strontium trisulfide (SrS3) (P-42_1m) by HSE06 -> conventional cell volume (8 atoms) 180.2 Å³
ZrTi2Al2 (P4/mbm) by vdW-DF2 -> conventional cell volume (Z = 2) 185.3 Å³, volume per atom 18.53 Å³
hcp zirconium by PBE -> conventional cell volume 46.77 Å³, number of atoms in the cell 2, volume per atom 23.39 Å³
InGa3Al2Sb6 (Pmm2) by LDA -> conventional cell volume 348.8 Å³, number of atoms in the cell 12, volume per atom 29.07 Å³
cuprous selenide (Cu2Se) (Pn-3m) by r2SCAN -> conventional cell volume 138.7 Å³, number of atoms in the cell 6
ZnCr2O4 (Fd-3m) by MACE-MPA-0 (machine-learned potential) (remark: not the ground state) -> conventional cell volume (Z = 8) 607.4 Å³
CsKSe (R-3m) by r2SCAN -> conventional cell volume (hexagonal axes) 791.3 Å³, number of atoms in the cell 18, volume per atom 43.96 Å³
In7As5S3 (R3m) by r2SCAN -> conventional cell volume (hexagonal axes, 45 atoms) 1274 Å³
CuNi5Sb2 (I4/mmm) by PBEsol -> conventional cell volume (Z = 2) 203.3 Å³
Mg3Te2Se (Immm) by r2SCAN -> conventional cell volume (Z = 2) 292.5 Å³
Ti4MnCu3 (P4/mmm) by r2SCAN -> conventional cell volume (8 atoms) 112.2 Å³
HfTiPd (P4/nmm) by r²SCAN+SOC -> conventional cell volume (Z = 2) 105.6 Å³, volume per atom 17.59 Å³
Ta3W2 (I4/mmm) by r2SCAN -> conventional cell volume (10 atoms) 170.5 Å³
CaHgGe (P4/nmm) by LDA -> conventional cell volume (6 atoms) 135.5 Å³
TiNiCuAl (F-43m) by EAM (force field) -> conventional cell volume 226.6 Å³, number of atoms in the cell 16, volume per atom 14.16 Å³
AgSe3 (P4/mmm) by PBEsol -> conventional cell volume 85.23 Å³, number of atoms in the cell 4, volume per atom 21.31 Å³